According to r2SCAN+DMFT at 600 K with a fixed double counting, GdNi2B2 in C2/c has a magnetic ions' share of the states at the poorer edge of the gap by DMFT, taken as 0 if there is no gap or a wide band sets it of 0.00 % and an electronic heat capacity coefficient by DMFT of 5.45 mJ/(mol K²).

According to PBEsol+DMFT at 600 K with a fixed double counting, Ti2C in Pn-3m (double counting: fixed, bands: pbesol, kelvin: 600) has a magnetic ions' share of the states at the poorer edge of the gap by DMFT, taken as 0 if there is no gap or a wide band sets it of 0.00 % and an electronic heat capacity coefficient by DMFT of 13.5 mJ/(mol K²).

At the PBEsol+DMFT at 600 K with a fixed double counting level, Ba1 Co4 Mg1 P4 in P4/mmm, tetragonal (double counting: fixed, bands: pbesol, kelvin: 600) shows a magnetic ions' share of the states at the poorer edge of the gap by DMFT, taken as 0 if there is no gap or a wide band sets it of 0.00 % and an electronic heat capacity coefficient by DMFT of 29 mJ/(mol K²).

At the PBEsol+DMFT at 600 K with a fixed double counting level, Ni2 Si1 V3 in Fd-3m, cubic (double counting: fixed, bands: pbesol, kelvin: 600) shows a magnetic ions' share of the states at the poorer edge of the gap by DMFT, taken as 0 if there is no gap or a wide band sets it of 0.00 % and an electronic heat capacity coefficient by DMFT of 45.0 mJ/(mol K²).

According to PBEsol+DMFT at 600 K with a fixed double counting, P1 Sb1 V6 in P4_222, tetragonal has a magnetic ions' share of the states at the poorer edge of the gap by DMFT, taken as 0 if there is no gap or a wide band sets it of 0.00 % and an electronic heat capacity coefficient by DMFT of 22.4 mJ/(mol K²).

According to PBEsol+DMFT at 600 K with a fixed double counting, In1 Nb2 Sn1 V4 in Pmmn, orthorhombic has a magnetic ions' share of the states at the poorer edge of the gap by DMFT, taken as 0 if there is no gap or a wide band sets it of 0.00 % and an electronic heat capacity coefficient by DMFT of 35.2 mJ/(mol K²).

When V0.75Ti0.25 (alloy, bcc, Im-3m) is measured, the Sommerfeld coefficient is 10.6 mJ/(mol K²) (normal state). At the PBEsol+DMFT at 600 K with a fixed double counting level, Ti1 V3 in P4/nmm, tetragonal shows a magnetic ions' share of the states at the poorer edge of the gap by DMFT, taken as 0 if there is no gap or a wide band sets it of 0.00 % and an electronic heat capacity coefficient by DMFT of 23.80 mJ/(mol K²).

At the r2SCAN+DMFT at 600 K with a fixed double counting level, Te6 Ti5 in C2/m, monoclinic shows a magnetic ions' share of the states at the poorer edge of the gap by DMFT, taken as 0 if there is no gap or a wide band sets it of 0.00 % and an electronic heat capacity coefficient by DMFT of 53 mJ/(mol K²).

At the r2SCAN+DMFT at 600 K with a fixed double counting level, B20 CoGe in P213 (double counting: fixed, bands: r2scan, kelvin: 600) shows a magnetic ions' share of the states at the poorer edge of the gap by DMFT, taken as 0 if there is no gap or a wide band sets it of 0.00 % and an electronic heat capacity coefficient by DMFT of 1.6 mJ/(mol K²).

According to PBEsol+DMFT at 600 K with a fixed double counting, Mn2Al3Si2 in I4/mmm (double counting: fixed, bands: pbesol, kelvin: 600) has a magnetic ions' share of the states at the poorer edge of the gap by DMFT, taken as 0 if there is no gap or a wide band sets it of 0.00 % and an electronic heat capacity coefficient by DMFT of 7.7 mJ/(mol K²).

According to PBEsol+DMFT at 600 K, Ag8 F24 Rb7 in Pm-3m, cubic (double counting: following, kelvin: 600) has a magnetic ions' share of the states at the poorer edge of the gap by DMFT, taken as 0 if there is no gap or a wide band sets it of 0.00 % and an electronic heat capacity coefficient by DMFT of 101 mJ/(mol K²).

According to r2SCAN+DMFT at 600 K with a fixed double counting, Ni3 Pt1 Si4 in P2_1/m, monoclinic has a magnetic ions' share of the states at the poorer edge of the gap by DMFT, taken as 0 if there is no gap or a wide band sets it of 0.00 % and an electronic heat capacity coefficient by DMFT of 4.96 mJ/(mol K²).